First-principles data

## tetragonal Zr5Si2As [I4/mcm]
DFT-r2SCAN results
convex hull distance ΔE_hull: 21 meV atom⁻¹
E_coh per atom: 6.04 eV per atom
density of states at the Fermi level: 0.80 per eV per atom
bare Sommerfeld coefficient: 15.12 mJ/(mol K²)
D_calc: 6.37 g/cc

## Co14NiGe [Amm2]
DFT-r2SCAN results
convex hull distance ΔE_hull: 51 meV atom⁻¹
E_coh per atom: 4.65 eV per atom
density of states at the Fermi level: 0.66 per eV per atom
bare Sommerfeld coefficient: 24.8 mJ/(mol K²)
D_calc: 9.16 g/cc

## monoclinic In2Au3Pt [C2/m]
DFT-r2SCAN results
convex hull distance ΔE_hull: 73 meV atom⁻¹
E_coh per atom: 3.70 eV per atom
density of states at the Fermi level: 0.30 per eV per atom
bare Sommerfeld coefficient: 4.32 mJ/(mol K²)
D_calc: 14.6 g/cc
formation energy with SOC: -0.227 eV per atom

## Ba3Rh2Al3 [Pnma]
DFT-r2SCAN results
convex hull distance ΔE_hull: 241 meV atom⁻¹
E_coh per atom: 3.88 eV per atom
density of states at the Fermi level: 0.50 per eV per atom
bare Sommerfeld coefficient: 9.52 mJ/(mol K²)
D_calc: 5.45 g/cc

## tetragonal Ga9AgMg2 [P4/mmm]
DFT-r2SCAN results
convex hull distance ΔE_hull: 99 meV atom⁻¹
E_coh per atom: 2.64 eV per atom
density of states at the Fermi level: 0.29 per eV per atom
bare Sommerfeld coefficient: 8.3 mJ/(mol K²)
D_calc: 6.12 g/cc

## ScHfFeCu [P4mm]
DFT-r2SCAN results
convex hull distance ΔE_hull: 103 meV atom⁻¹
E_coh per atom: 4.87 eV per atom
density of states at the Fermi level: 0.70 per eV per atom
bare Sommerfeld coefficient: 6.64 mJ/(mol K²)
D_calc: 8.70 g/cc
formation energy with SOC: -0.133 eV per atom

## FeNi3Ir2 [P-1]
DFT-r2SCAN results
convex hull distance ΔE_hull: 65 meV atom⁻¹
E_coh per atom: 5.51 eV per atom
density of states at the Fermi level: 1.10 per eV per atom
bare Sommerfeld coefficient: 15.60 mJ/(mol K²)
D_calc: 14.03 g/cc
formation energy with SOC: -0.036 eV per atom

## cubic Zn4Ir4Sr3 [I-43m]
DFT-r2SCAN results
convex hull distance ΔE_hull: 3 meV atom⁻¹
E_coh per atom: 3.99 eV per atom
density of states at the Fermi level: 0.07 per eV per atom
bare Sommerfeld coefficient: 1.9 mJ/(mol K²)
D_calc: 9.18 g/cc
formation energy with SOC: -0.365 eV per atom